First-principles data

When IrMnVZn [F$\bar{4}$3m] is calculated with DFT-r2SCAN, the volumetric mass density is 11.1 g/cm^3. When ordered Sr$_{0.5}$Ca$_{0.5}$O [P4/mmm] is calculated with DFT-r2SCAN, the volumetric mass density is 4.26 g/cm^3, the formation energy with respect to competing phases is 55 meV/atom and the cohesive energy E$_c$ is 5.43 eV atom⁻¹. When Li$_2$NaP [R3m] is calculated with DFT-PBEsol, the volumetric mass density is 1.471 g/cm^3, the mean nearest-neighbor separation is 2.542 Å, the unit cell dimension a is 4.251 Å, the unit cell dimension c is 14.68 Å and the P-site bond length averaged over the 10 nearest neighbours is 2.742 Å. When N$_{10}$Ti$_2$W$_7$ [I4/mmm] is calculated with DFT-r2SCAN, the volumetric mass density is 12.08 g/cm^3, the cohesive energy E$_c$ is 6.75 eV atom⁻¹ and the density of states at the Fermi energy is 0.20 per eV per atom. We ran DFT-r2SCAN on L12 MnPd$_3$ and found that its volumetric mass density is 10.46 g/cm^3, its formation energy with respect to competing phases is -1 meV/atom, its cohesive energy E$_c$ is 4.24 eV atom⁻¹ and its density of states at the Fermi energy is 0.79 per eV per atom. When AlNi$_2$Ta [Fm$\bar{3}$m] is calculated with revTPSS, the volumetric mass density is 10.44 g/cm^3 and the density of states at the Fermi energy is 0.53 per eV per atom. When Sr2P2O2Se3 [C2/m] is calculated with DFT-HSE06, the volumetric mass density is 4.339 g/cm^3, the mean nearest-neighbor separation is 2.141 Å, the unit cell dimension a is 13.25 Å, the lattice parameter b is 3.831 Å, the unit cell dimension c is 9.527 Å and the β (conventional cell) is 126.8 degrees. We ran r2SCAN+rVV10 on Pd$_2$S$_3$ [Pmmn] and found that its volumetric mass density is 4.84 g/cm^3, its formation energy with respect to competing phases is 85 meV/atom and its cohesive energy E$_c$ is 3.93 eV atom⁻¹. We ran DFT-r2SCAN on Pd5BiSb [P4/mmm] (remark: elastically unstable) and found that its volumetric mass density is 11.3 g/cm^3. When RuSSe [Pmn2$_1$] is calculated with DFT-r2SCAN, the volumetric mass density is 6.96 g/cm^3, the formation energy with respect to competing phases is 43 meV/atom and the cohesive energy E$_c$ is 4.49 eV atom⁻¹. When BaO$_6$RuTi [P312] is calculated with DFT-r2SCAN (remark: elastically unstable), the volumetric mass density is 4.79 g/cm^3. We ran a learned potential on melt-quenched amorphous Si$_{0.78}$Mg$_{0.15}$Y$_{0.07}$O$_{1.81}$ and found that its specific mass is 2.481 g/cm^3, its number density is 69.130 atoms/nm³ and its coordination number averaged over all cations is 4.224. We ran r2SCAN+rVV10 on amorphous Si55Sr23P22 oxide (remark: a learned potential made the glass) and found that its gravimetric density is 2.910 g/cm^3, its Young's modulus of elasticity is 60.050 GPa, its average number of nearest neighbors per cation is 4.646, its bond length (mean) is 1.926 Å and its ΔE$_{form}$ is -2.932 eV atom⁻¹. When Cl$_4$NaV [C2/c] is calculated with r2SCAN+U+rVV10, the volumetric mass density is 2.51 g/cm^3. When Ga2AsSb [P3m1] is calculated with DFT-PBEsol, the volumetric mass density is 5.457 g/cm^3, the mean nearest-neighbor separation is 2.512 Å, the unit cell dimension a is 4.154 Å, the unit cell dimension c is 27.37 Å and the As-site bond length averaged over the 4 nearest neighbours is 2.501 Å. When FeOBr [Pmmn] is calculated with r2SCAN+U, the volumetric mass density is 4.47 g/cm^3 and the formation energy with respect to competing phases is 11 meV/atom.